First-principles data

K3ScGe2O7 (P63/mmc)
functional: r²SCAN
energy separation ΔE to the next valence band: 0.00 eV

Zr₆C₂N (P-31m)
functional: r2SCAN+SOC
volume per atom: 17.0 Å^3/atom

La8SiAs3Te4 (R-3m)
functional: r2SCAN+rVV10
average QTAIM atomic volume of La: 23.9 Å3
average QTAIM atomic volume of Si: 36.8 Å3
average QTAIM atomic volume of As: 36.1 Å3
average QTAIM atomic volume of Te: 42.6 Å3

HfPt₂Zn₂ (Fddd)
functional: r²SCAN
maximum ρλ over the transport axes: 62.7 ×10⁻¹⁶ Ω m²

MgHfIr₂ (Fm-3m)
functional: GGA-PBEsol
remark: without LO-TO splitting
maximum zone-center phonon frequency (no LO-TO splitting): 316 cm-1

tetragonal BiOF(001) on top of cubic MgS(100)
functional: r2SCAN+rVV10 with HSE06 band edges
VBO (film − the substrate): -2.23 eV
CBO (film − the substrate): -1.86 eV

TiPtZnAl (F-43m)
functional: r²SCAN
Ti 3d electron count per atom (filled states): 3.1
EF-referenced center of mass of the occupied Ti 3d partial DOS: -2.70 eV
Pt 5d electron count per atom (filled states): 9.0
EF-referenced center of mass of the occupied Pt 5d partial DOS: -4.68 eV
Zn 3d electron count per atom (filled states): 9.9
EF-referenced center of mass of the occupied Zn 3d partial DOS: -8.37 eV

HfTiO4 (P2/c)
functional: r²SCAN
effective mass of electrons: 3.20 m0

Fe(SeO3)F (P21/c)
functional: r2SCAN+U
elastic stiffness C44: 39.4 GPa
elastic stiffness C55: 41.0 GPa
elastic stiffness C66: 31.8 GPa
elastic stiffness C15: -5.5 GPa
elastic stiffness C25: 5.4 GPa
elastic stiffness C35: -10.2 GPa

Ba₂GaGeAs (P2₁/m)
functional: r2SCAN+rVV10
Vzz(Ga): 11.6 ×10²¹ V/m²
Ga quadrupolar asymmetry parameter ηQ: 0.26
unsigned quadrupole coupling constant (QCC) of Ga: 48.0 MHz
highest Ga NQR frequency: 24.3 MHz
Ge quadrupolar asymmetry parameter ηQ: 0.99

CsLi₂Sb (Amm2)
functional: LDA
remark: doubtful
orientationally averaged effective hole mass (harmonic average): 0.367 m0

Ca₄PNSe (Cmcm)
functional: r²SCAN
bulk elastic modulus: 60 GPa

ZnInON (Pmc2₁)
functional: r²SCAN
ρ: 6.38 g cm⁻³
energy relative to the most stable decomposition products: 51 meV/atom
cohesion energy: 3.69 eV per atom

Tl₂GeSe₃ (P-1), vacant Ge site, in the growth that favours it most
functional: r2SCAN+rVV10 with HSE06 band edges
remark: further charges may be stable
defect formation energy at the valence band maximum (q = +2): 0.71 eV
defect formation energy at the valence band maximum (q = +1): 0.86 eV
defect formation energy at the valence band maximum (q = 0): 0.97 eV
defect formation energy at the valence band maximum (q = -1): 2.15 eV
defect formation energy at the valence band maximum (q = -2): 2.67 eV
defect formation energy at the valence band maximum (q = -4): 4.90 eV

Cr₄As₃ (Cm), (001) surface, top layer Cr, then As
functional: r²SCAN
WF: 3.75 eV

Ta/InGaP₂(001) metal-semiconductor junction
functional: r²SCAN
interfacial energy: 0.07 J m-2